Calculated properties

At the hybrid DFT (HSE06) level, C14H13BrN2O2S (space group P-1) shows a computed minimum direct band gap of 3.75 eV and a computed Eg (with SOC) of 3.71 eV.